compound  space group  case  lab value  method  remark  result
YV$_5$Co$_3$  Pmm2  -  -  r2SCAN  -  lead of parallel spins over the best other order -15 meV per magnetic atom
Cs$_3$Cr$_2$Br$_7$  I4/mmm  -  -  HSE06  -  sizes of the largest moments within atomic spheres (Cr) 3.61 μB
PtAu3  Pmm2  -  -  PBEsol  -  resistivity at 300 K 4.5 μΩ cm
LiV$_2$I$_6$  C2  -  -  r2SCAN+U+rVV10  -  electrons per atom (filled shells, V 3d) 3.6; band centre from the valence band top (filled shells, V 3d) -1.52 eV; electrons per atom (filled shells, I 5p) 5.4; band centre from the valence band top (filled shells, I 5p) -2.39 eV
BaAg$_3$  Pmmn  -  -  r2SCAN  -  states at the Fermi level per eV per atom of its element (Ba 5d) 0.67; states at the Fermi level per eV per atom of its element (Ag 4d) 0.033
Y$_3$Mg$_3$IrPdCu  P$\bar{6}$  -  -  r2SCAN  -  mean Bader basin volume (Y) 16.9 Å³; mean Bader basin volume (Mg) 8.2 Å³; mean Bader basin volume (Ir) 39.4 Å³; mean Bader basin volume (Pd) 36.5 Å³; mean Bader basin volume (Cu) 38.7 Å³
ZrSiO$_4$ (zirconium(IV) silicate)  Cmcm  temperature: 300  ZrSiO4 (zircon, I41/amd): thermal conductivity = 4.05 W/(m K) (single crystal, along c, 311 K, natural mineral, high vacuum apparatus)  r2SCAN  -  lattice thermal conductivity along c at 300 K by the Boltzmann equation in r2SCAN 8.16 W/(m K)
ferroelectric orthorhombic hafnium(IV) oxide  -  (Si$_\text{Hf}$ + Y$_\text{Hf}$) complex  -  PBE0  -  metastable transition level above valence band (-1/-2) 5.65 eV; metastable transition level above valence band (-2/-3) 5.60 eV
In$_2$GeS$_4$  Pnma  S$_\text{In}$ defect, Wyckoff position 4c at (0.07, 0.25, 0.1), growth conditions giving the defect its lowest formation energy  -  r2SCAN with HSE06 band edges  further charges may be stable  formation energy with Fermi level in mid gap 2.86 eV
YZn$_3$As$_3$  P6$_3$/mmc  -  -  r2SCAN  -  band centre from the valence band top (filled shells, As 4p) -3.12 eV
ordered InBr$_{0.8}$Cl$_{0.2}$  R$\bar{3}$m  -  -  r2SCAN+rVV10 shifted to the HSE06 gap  -  calculated onset above band gap 0.08 eV; onset of direct absorption at 10 per μm 2.64 eV; direct absorption at 589 nm 5.6 per μm; efficiency of an ideal solar cell 0.5 μm thick by direct absorption 28.2 %
SrHf$_{0.5}$Zr$_{0.5}$O$_3$  Pnma  random alloy  -  r2SCAN  -  mixing energy 0.3 meV/atom; interaction parameter 0.005 eV per shared site; density 6.52 g/cm³; volume above Vegard's law 0.0 %
theta-aluminum(III) oxide  -  (N$_\text{O}$ + Si$_\text{Al}$) complex  -  HSE06  -  binding energy (positive if they attract) (N_O(+1) + Si_Al(+1) → N_O–Si_Al(+2)) -0.52 eV; binding energy (positive if they attract) (N_O(0) + Si_Al(+1) → N_O–Si_Al(+1)) 0.30 eV; binding energy (positive if they attract) (N_O(-1) + Si_Al(+1) → N_O–Si_Al(0)) 1.31 eV
ε-Bi2O3  Pccn  Bi vacancy  -  r2SCAN with HSE06 band edges  -  transition level above valence band (+3/+2) 0.32 eV; transition level below conduction band (+3/+2) 2.95 eV; transition level above valence band (+2/+1) 0.70 eV; transition level below conduction band (+2/+1) 2.58 eV; transition level above valence band (+1/0) 1.09 eV; transition level below conduction band (+1/0) 2.18 eV
BeZnGe$_2$As$_4$  I$\bar{4}$  Li$_\text{Be}$ defect, in the growth limit that most favours this defect  -  r2SCAN with HSE06 band edges  -  formation energy with Fermi level in mid gap 0.27 eV
BaCu$_2$S$_2$  I4$_1$/amd  -  -  r2SCAN  -  bulk modulus 42 GPa
(01$\bar{1}$2) Ti$_2$(CN$_2$)$_3$ surface  R$\bar{3}$c  -  -  r2SCAN  -  surface energy 0.42 J/m²
Ca2CrWO6  P-1  -  -  r2SCAN+U shifted to the HSE06 gap  -  refractive index at long wavelengths 2.36; electronic permittivity 5.58; refractive index at 589 nm 2.17; birefringence at long wavelengths 0.085; birefringence at 589 nm 0.431; onset of direct absorption at 1 per μm 1.41 eV
Hf3Ti2Ga3  P63/mcm  -  -  r2SCAN  -  density 9.65 g/cm³; energy above competing phases -48 meV/atom; cohesive energy 5.21 eV/atom; states at Fermi level 0.55 per eV per atom
C$_6$H$_8$CoO$_4$  C2/c  -  -  r2SCAN+rVV10  -  gap slope with pressure -61.0 meV/GPa; calculated gap slope with log volume 2.00 eV; calculated least direct gap slope with log volume 2.00 eV; log moment slope with log volume -0.01; hydrostatic bulk modulus 32.9 GPa
C$_4$H$_{14}$O$_6$P$_2$Sn  P2$_1$/c  electrons  -  HSE06+SOC  -  Seebeck coefficient at 600 K (doping 1e+18 per cm³) -703 μV/K; Seebeck coefficient at 600 K (doping 1e+19 per cm³) -505 μV/K; Seebeck coefficient at 600 K (doping 1e+20 per cm³) -309 μV/K; Seebeck coefficient at 600 K (doping 1e+21 per cm³) -124 μV/K
Mg3CuAu2  Cmmm  -  -  r2SCAN  -  width of hyperbolic range 0.00 eV; mean interband ε2 from 800 to 2500 nm 30
Cu2HgSiSe3S  Cm  electrons  -  r2SCAN+SOC  The undoped crystal's own electrons and holes change the coefficient by 10 μV/K or more up to 10¹⁸ per cm³ at 600 K and up to 10¹⁹ at 900 K, and the second set's often at heavier doping and lower temperature too. Those values hang on the gap, and on giving electrons and holes the same relaxation time. r2SCAN usually makes a gap too narrow. HSE06 gives these bands a gap of 1.05 eV  Seebeck coefficient at 600 K (doping 1e+18 per cm³) -251 μV/K; Seebeck coefficient at 600 K (doping 1e+19 per cm³) -152 μV/K; Seebeck coefficient at 600 K (doping 1e+20 per cm³) -100 μV/K
Ge$_2$Sb$_2$Se$_5$  P$\bar{3}$m1  holes  -  HSE06+SOC  -  highest power factor over relaxation time (300 K) 18 ×10¹⁰ W/(m K² s)
Sr$_3$Si$_4$P$_6$  P2$_1$/m  -  -  r2SCAN  has imaginary modes  electronic permittivity 8.44; refractive index 2.91; birefringence 0.177; reflectance below the gap 0.238; electronic polarisability 50.0 Å³ per formula unit; highest polar longitudinal frequency 517 cm-1
(110) GdLuO$_3$ surface  Pnma  outermost layer Gd (out of GdO), subsurface O, O (out of GdO), O, 2 Lu, O, GdO, O, O, GdO and O  -  r2SCAN  -  calculated gap at face 2.87 eV
Y$_{12}$Ni$_5$Bi  Immm  -  -  r2SCAN  -  net spin moment (with spin-orbit coupling) 0.58 μB per formula unit
CsAgMgTe$_2$  I$\bar{4}$m2  -  -  r2SCAN+rVV10  -  shear modulus 13.5 GPa; Young's modulus 34.3 GPa; Poisson ratio 0.27; density 5.26 g/cm³; hydrostatic bulk modulus 24.5 GPa; universal anisotropy index 0.32
hexagonal ZrB$_2$(0001)/cubic CeO$_2$(111)  -  -  -  r2SCAN+rVV10 with HSE06 band edges  this method failed a lab check: a barrier's change between two metals on one substrate  electron barrier 0.71 eV; hole barrier 2.77 eV
La$_2$(HPO$_3$)$_3$·H$_2$O  C2/c  -  -  r2SCAN shifted to the HSE06 gap  -  refractive index at long wavelengths 1.66; electronic permittivity 2.74; refractive index at 589 nm 1.67; birefringence at long wavelengths 0.019; birefringence at 589 nm 0.020; Abbe number 69
CaZn$_2$Sb$_2$  P$\bar{3}$m1  -  -  r2SCAN+rVV10  may be too low, without LO-TO splitting  highest phonon frequency 217 cm-1
NiZrSnSe$_3$  Cmcm  -  -  r2SCAN+rVV10  -  quadrupole coupling size (Zr) 19.5 MHz; highest NQR line (Zr) 5.78 MHz; field gradient Vzz (Sn) -18.5 ×10²¹ V/m²; field gradient's asymmetry (Sn) 0.98